Computed values

compound & space group & case & method & remark & result \\
\hline
Li3MnPt4Sn4 & P-43m & - & r2SCAN meta-GGA & not the ground state & density ρ 9.366 g cm⁻³; average nearest-neighbor distance 2.663 Å; lattice parameter a 6.180 Å; Li–neighbour distance averaged over the 4 closest atoms 2.689 Å; Mn–neighbour distance averaged over the 4 closest atoms 2.637 Å \\
TaVMoRu & P4mm & - & r2SCAN meta-GGA & - & width of the photon-energy range with hyperbolic dispersion 0.00 eV; average interband ε₂ between 800 and 2500 nm 52 \\
CsSH (cesium hydrogen sulfide) & I4/m & electrons in the conduction band & r²SCAN with spin–orbit coupling & - & Seebeck coefficient at room temperature and a carrier concentration of 1e+18 cm⁻³ -446 μV/K; Seebeck coefficient at room temperature and a carrier concentration of 1e+19 cm⁻³ -252 μV/K; Seebeck coefficient at room temperature and a carrier concentration of 1e+20 cm⁻³ -93 μV/K; Seebeck coefficient at room temperature and a carrier concentration of 1e+21 cm⁻³ -34 μV/K \\
LiPbCeSe3 & P2_1/m & - & r²SCAN+rVV10 & - & formation enthalpy -1.44 eV per atom \\
Y2Rh3PtSi4 & P-4m2 & - & r2SCAN meta-GGA & - & L* value 75; color coordinate a* 3; b* 7; metric chroma C*ab 7 \\
Al2AsBi & I-42d & - & HSE12+SOC & - & calculated minimum direct band gap 1.256 eV \\
zinc-blende gallium(III) arsenide & - & interstitial P (P_i) diffusion, -1 charge state & r2SCAN meta-GGA & - & migration barrier for 3D percolation 0.88 eV \\
Mo3S4SeTe & Cm & - & rVV10 & doubtful & CBM effective mass 0.67 m_e \\
ferroelectric CDA & - & - & r2SCAN meta-GGA & - & absolute value of the nuclear quadrupole coupling constant of hydrogen 0.139 MHz; highest NQR transition frequency for H 0.109 MHz; electric field gradient Vzz at As -9.60 ×10²¹ V/m²; asymmetry parameter of the electric field gradient at As 0.58; absolute value of the nuclear quadrupole coupling constant of arsenic 72.2 MHz; highest NQR transition frequency for As 38.1 MHz \\
ScZrCo4 & F-43m & - & r2SCAN meta-GGA & - & m(Sc) -0.37 μB; m(Zr) -0.43 μB; m(Co) 1.38 μB \\
K4BN2Cl & P-1 & - & r2SCAN meta-GGA & - & volume 23.2 Å^3/atom \\
Ni2FeRhO6 & R3 & absolute temperature 300 K & r²SCAN+U & - & median mean free path Λ of thermal energy carriers 54 nm; median phonon group velocity (heat-carrying modes) 3.6 km/s; median lifetime of heat-carrying phonons 12 ps \\
SrCaSc2N2O2 & Pm & - & HSE06 hybrid DFT & - & calculated VBM–CBM gap 3.08 eV \\
Hg3SeS2 & Cmc2_1 & hole transport & r²SCAN with spin–orbit coupling & The undoped crystal's own electrons and holes change the coefficient by 10 μV/K or more up to 10¹⁹ per cm³ at 300 K, up to 10²⁰ at 600 K and up to 10²⁰ at 900 K, and the second set's often at heavier doping and lower temperature too. Those values, of which some even have their sign reversed, hang on the gap, and on giving electrons and holes the same relaxation time. r2SCAN can close a real gap. HSE06 gives these bands a gap of 0.23 eV & Seebeck coefficient at 900 K and a carrier concentration of 1e+18 cm⁻³ -56 μV/K; Seebeck coefficient at 900 K and a carrier concentration of 1e+19 cm⁻³ -32 μV/K; Seebeck coefficient at 900 K and a carrier concentration of 1e+20 cm⁻³ 162 μV/K; Seebeck coefficient at 900 K and a carrier concentration of 1e+21 cm⁻³ 131 μV/K \\
SrCu2OSe & Cmcm & - & r2SCAN meta-GGA & - & absorption cross section per particle volume (C_abs/V) for a small sphere immersed in water, 400 to 700 nm 8.0 μm²/μm³; absorption cross section per particle volume (C_abs/V) for a small sphere immersed in water, 700 to 1350 nm 2.5 μm²/μm³ \\
Sr4Sn5Si2 & P2/m & - & r2SCAN meta-GGA & - & shear modulus of elasticity 26.6 GPa; Young's modulus of elasticity 65.3 GPa; Poisson ratio 0.22; density ρ 5.03 g cm⁻³; bulk modulus 39.2 GPa; universal anisotropy index A^U 0.14 \\
LaPtSbO6 & P312 & (0001) biaxial strain, ε = +0.8% & GGA-PBEsol & - & lowest zone-centre optic mode frequency (negative when imaginary) 116.1 cm-1; ⟨ε∞⟩ 5.035; isotropically averaged refractive index n(λ → ∞) 2.244; optical birefringence (extraordinary minus ordinary) -0.256 \\
OsAs4 & C2221 & - & GGA-PBEsol & - & harmonic mean of the directional hole effective masses 0.424 m_e; shear modulus (VRH average) 78.04 GPa; Young's modulus (Voigt–Reuss–Hill average) 195.3 GPa; polycrystalline Poisson's ratio ν (Hill average) 0.251; longitudinal sound velocity vl (polycrystalline) 5.223 km/s \\
karrooite (magnesium dititanate) & Cmcm & - & r2SCAN meta-GGA & - & elastic modulus C33 269 GPa; elastic modulus C44 82.4 GPa; elastic modulus C66 55.3 GPa \\
Mg3Ag4Ga & R-3m & - & r2SCAN meta-GGA & - & electric field gradient Vzz at Ga 0.67 ×10²¹ V/m²; asymmetry parameter of the electric field gradient at Ga 0.00; absolute value of the nuclear quadrupole coupling constant of gallium 2.78 MHz; highest NQR transition frequency for Ga 1.39 MHz \\
Li2IrBr2Cl4 & P-1 & (001) biaxial strain, ε = +2% & r²SCAN+D3(BJ) & - & volume 22.1 Å^3/atom \\
Ag6F5 & C2/m & - & r2SCAN meta-GGA & - & T_vis of a 10 nm film 67 %; width of the photon-energy range with hyperbolic dispersion 0.25 eV; average interband ε₂ between 800 and 2500 nm 1.2 \\
Ti8Al4CN3 & P-3m1 & - & r2SCAN meta-GGA & - & formation enthalpy -1.16 eV per atom \\
In3SbS6 & P2_1/m & - & r²SCAN with spin–orbit coupling & - & Seebeck coefficient α (undoped, direction of maximum σ, T = 900 K) -675 μV/K; zero-doping Seebeck coefficient at 900 K in the second most conductive principal direction -406 μV/K; thermoelectric power of the undoped crystal along its least conducting principal axis at 900 K -648 μV/K \\
La2YMg3 & P4/mmm & - & r2SCAN meta-GGA & - & La 5d contribution to N(EF) in states per eV per La atom 1.66; La 4f contribution to N(EF) in states per eV per La atom 0.15; Y 4d contribution to N(EF) in states per eV per Y atom 1.53 \\
Ta2Mo2CN & Imm2 & - & HSE06 hybrid DFT & doubtful: it includes the strain energy of another functional's geometry & formation enthalpy -0.48 eV per atom \\
C6H2Br2N2O & P212121 & at 1 GPa & DFT-LDA & doubtful & harmonic mean of the directional hole effective masses 5.498 m_e \\
Mg2Pt3As & R-3m & - & r2SCAN meta-GGA & - & B0 153 GPa \\
Ag2Ga2SeS3 & C2 & - & self-consistent phonons (a learned potential corrected by r²SCAN, on DFT's structure as the potential relaxed it when warm) & - & dynamical stabilization temperature (SCPH, r2SCAN-corrected potential) 0.0 K; σ^A (300 K, SCPH, r2SCAN-corrected MLIP, no zero-point motion) 0.27; lowest cell-doubling ω_static (SCPH, 300 K, r2SCAN-corrected MLP) 29 cm-1; static frequency of the lowest Γ-point optical phonon at room temperature from SCPH with an r2SCAN-corrected potential 26 cm-1; lowest optical phonon frequency at q = 0 in the static limit, if the mode is polar, at room temperature from SCPH with a machine-learned potential corrected to r2SCAN 26 cm-1; SCPH lowest static phonon frequency of the superlattice at room temperature with an interatomic potential corrected to the r2SCAN level 23 cm-1 \\
Ba2YNbO6 (barium yttrium niobate) & C2/m & - & r2SCAN meta-GGA & - & mean Bader basin volume V_Bader of Ba 22.9 Å^3; mean Bader basin volume V_Bader of Y 11.9 Å^3; mean Bader basin volume V_Bader of Nb 8.8 Å^3; mean Bader basin volume V_Bader of O 14.1 Å^3 \\
L11 PtCu & R-3m & - & r2SCAN meta-GGA & - & shear modulus of elasticity 82 GPa; Young's modulus of elasticity 219 GPa \\
VMo2 & Cmcm & - & r2SCAN meta-GGA & - & number of electrons in occupied 3d states per V atom 3.8; EF-referenced center of mass of the occupied V 3d partial DOS -1.76 eV; number of electrons in occupied 4d states per Mo atom 5.3; EF-referenced center of mass of the occupied Mo 4d partial DOS -2.50 eV \\